compound & space group & functional & result \\
\hline
tetragonal Mg$_{2}$SSe & P$\bar{4}$m2, tetragonal & AM05 & unit cell volume 98.05 Å³; number of formula units Z 1; volume per atom 24.51 Å³ \\
Ag2VO2(AsO4) & P-1 & r2SCAN+rVV10 & unit cell volume 254.0 Å³; number of atoms in the cell 20 \\
rock-salt NSc & Fm$\bar{3}$m, cubic & PBE & unit cell volume (8 atoms) 91.50 Å³; volume per atom 11.44 Å³ \\
ZrS2 & I41/amd & PBE+D3(BJ) & unit cell volume 273.7 Å³; number of formula units Z 4 \\
hexagonal Ti$_{5}$Si$_{3}$ (titanium silicide) & P6$_{3}$/mcm, hexagonal & PET-OMATPES (a learned potential that was trained on r2SCAN), at its own relaxed structure and not DFT's & unit cell volume (16 atoms) 245.3 Å³ \\
orthorhombic GaAlP$_{2}$ (gallium aluminum phosphide) & Pmc2$_{1}$, orthorhombic & r2SCAN & unit cell volume (8 atoms) 163.4 Å³; volume per atom 20.43 Å³ \\
fcc H$_{2}$Pu & - & r2SCAN & unit cell volume (Z = 4) 151.7 Å³ \\
PtPdNi2 & R3m & EAM (force field) & unit cell volume (hexagonal axes) 154.3 Å³; number of atoms in the cell 12 \\
rhombohedral CuAlS$_{2}$ (copper aluminum sulfide) & R3m, rhombohedral & PET-MAD-S 1.6 (machine-learned potential) & unit cell volume (hexagonal axes) 197.7 Å³; number of formula units Z 3; volume per atom 16.48 Å³ \\
Ru10CuPd & P-6m2 & PBEsol & unit cell volume (12 atoms) 159.8 Å³; volume per atom 13.32 Å³ \\
γ-H$_{3}$NiZr & - & r2SCAN & unit cell volume 157.4 Å³; number of atoms in the cell 20 \\
trigonal Ca-Mg-Bi compound CaMg$_{2}$Bi$_{2}$ & P$\bar{3}$m1, trigonal & SevenNet-l3i5 (machine-learned potential) & unit cell volume (5 atoms) 154.1 Å³ \\